DFT (r2SCAN) run on BaN6Pu2Sr3 [C2/m, No. 12] finished: energy above hull = 46 meV/atom, cohesive energy = 4.63 eV/atom, density = 7.57 g/cm³, formation energy with spin-orbit coupling = -1.117 eV/atom